crystal & symmetry & method & calculated min. direct gap [eV] \\
\hline
orthorhombic CsPbBr3 & Pnma & vdW-DF-cx & 2.957 \\
ordered Mg$_{0.75}$Zn$_{0.25}$O & #187 & HSE06 hybrid DFT & 4.522 \\